Calculated properties

Compound  Space group  Theory  Result
rhombohedral MnSc₃Se₆  R3̄  r2SCAN+SOC  magnetization due to electron spin 0.19 T
monoclinic AsN₄Sr₈  C2/m  r2SCAN+rVV10  elastic tensor component C44 9.2 GPa; elastic tensor component C55 10.9 GPa; elastic tensor component C66 21.7 GPa; elastic tensor component C15 -2.4 GPa; elastic tensor component C25 3.6 GPa; elastic tensor component C35 1.5 GPa